Computed values

compound & case & functional & remark & result \\
\hline
Cu(001) on YAlO3(100) (orthorhombic perovskite structure) & - & r²SCAN+rVV10 with HSE06 band edges & - & electron barrier 3.20 eV \\
Li(110) on LiF(001) (rock salt structure) & - & r²SCAN+rVV10 with HSE06 band edges & - & electron barrier 3.63 eV \\
interstitial H at the C49-TiSi2(131)/Si(111) interface & areal density 1.3 × 10¹⁴ cm⁻² & HSE06 & an idealized interface; the same calculation in r2SCAN failed its lab check & electron barrier 0.85 eV; hole barrier 0.30 eV \\
SrSn(111)/Ga2AsP(100) [zincblende (110)] interface & - & r²SCAN+rVV10 with HSE06 band edges & this method failed a lab check: a barrier's change between two metals on one substrate & electron barrier 1.58 eV; hole barrier 0.18 eV \\
interface between Ta2Ni and AlGaAs2(001) & - & r²SCAN with HSE06 band edges & this method failed its lab check & electron barrier 0.95 eV; hole barrier 0.79 eV \\
Co2FeAl(100)/MgH2(100) interface & - & r²SCAN+rVV10 with HSE06 band edges & this method failed a lab check: a barrier's change between two metals on one substrate & electron barrier 1.78 eV; hole barrier 3.10 eV \\
Y3Ge5 on 4H-SiC(0001) & - & r²SCAN with HSE06 band edges & this method failed its lab check & electron barrier 1.25 eV; hole barrier 1.89 eV \\
Mo2N(001)/MgO(100) interface, fit 2 & - & r²SCAN+rVV10 with HSE06 band edges & this method failed a lab check: a barrier's change between two metals on one substrate & electron barrier 2.84 eV; hole barrier 3.85 eV \\